First-principles data

Formula	Space group	Theory	Result
orthorhombic SrSiOSe2	P212121	SOGGA	cell volume V 449.8 Å³; number of formula units Z 4
hexagonal HfTaCS	P-6m2	vdW-DF2	unit cell volume 122.5 Å³; number of formula units Z 2
hexagonal AuCN	P6mm	optB88-vdW	unit cell volume (3 atoms) 50.73 Å³
tetragonal CaY2PN4F	I4/mcm	r2SCAN meta-GGA	volume of the conventional unit cell 436.0 Å³; number of formula units Z 4
orthorhombic Sr2LiSi	Amm2	DFT (PBEsol)	unit cell volume 242.9 Å³; number of atoms in the cell 8
tetragonal TaPt2Ni	I-4m2	EAM (force field)	unit-cell volume 115.9 Å³; number of formula units Z 2
orthorhombic Hf2O	Pnnm	r2SCAN meta-GGA	unit cell volume 91.44 Å³; number of atoms in the cell 6; volume per atom 15.24 Å³
CsCl-type LiHg	Pm-3m	PET-OMAD-S (machine-learned potential)	volume of the conventional unit cell 34.41 Å³; number of formula units Z 1
orthorhombic MgZn2Se3	Pmn21	r2SCAN meta-GGA	unit-cell volume (Z = 2) 286.5 Å³; volume per atom 23.87 Å³
tetragonal Au2InBi2Sb	P-4m2	r2SCAN meta-GGA	cell volume 162.7 Å³; number of atoms in the cell 6
nitratine (NaNO3)	R-3c	r2SCAN meta-GGA	unit cell volume (hexagonal axes, 30 atoms) 361.1 Å³; volume per atom 12.04 Å³
orthorhombic TiTa2C2	Immm	DFT (PBEsol)	unit cell volume (Z = 2) 124.8 Å³
trigonal La2IrPt	P-3m1	r2SCAN meta-GGA	unit cell volume 103.5 Å³; number of formula units Z 1
pyrite-type RhSe2	-	DFT (PBE)	unit cell volume (12 atoms) 225.0 Å³
YTa2Ge2	I4/mmm	mBEEF	cell volume V 189.8 Å³; number of atoms in the cell 10
monoclinic Ge3Si5	Cm	DFT (PBEsol)	cell volume 335.1 Å³; number of formula units Z 2
Y3Th6N8	P-31m	r2SCAN meta-GGA	unit cell volume 295.1 Å³; number of formula units Z 1
monoclinic Ta2Mo4C3	C2/m	r2SCAN meta-GGA	unit-cell volume (Z = 2) 233.0 Å³; volume per atom 12.94 Å³
Cu6Pb	R-3m	PET-OMAD-S (machine-learned potential)	unit cell volume (hexagonal axes) 287.7 Å³; number of formula units Z 3
Cd2SeTe	P-4m2	Stillinger-Weber (force field)	volume of the unit cell (4 atoms) 122.9 Å³
rhombohedral BaRh2Sn	R-3m	PET-OMAD-S (machine-learned potential)	unit cell volume (hexagonal axes) 288.9 Å³; number of atoms in the cell 12
orthorhombic YNiMn2O6	Immm	r2SCAN+U	cell volume (Z = 4) 408.4 Å³
NaCl-type LiBr	-	WC	volume of the conventional unit cell (Z = 4) 159.1 Å³
orthorhombic Ta15C13	Immm	r2SCAN meta-GGA	conventional cell volume (56 atoms) 656.9 Å³
tetragonal LiSbSe2	I41/amd	DFT (PBE)	volume of the unit cell (16 atoms) 373.7 Å³
γ-TiAl	-	DFT (PBEsol)	unit-cell volume (2 atoms) 31.75 Å³
orthorhombic NbPd3	Fmmm	r2SCAN+SOC	cell volume (16 atoms) 244.3 Å³; volume per atom 15.27 Å³
orthorhombic Sr3MgIn	Cmcm	r2SCAN meta-GGA	unit-cell volume 775.9 Å³; number of atoms in the cell 20
tetragonal ScZrRuAg	P4mm	PET-OMat-S (machine-learned potential)	cell volume (4 atoms) 75.14 Å³
hexagonal Ti6GaAs	P-6m2	DFT (PBEsol)	unit-cell volume (Z = 1) 124.1 Å³
trigonal Al4Te2SeS	P3	PET-MAD-S 1.6+D3(BJ) (machine-learned potential)	volume of the conventional unit cell (24 atoms) 653.9 Å³
Zr2BeP2	P63/mmc	r2SCAN meta-GGA	cell volume 155.8 Å³; number of atoms in the cell 10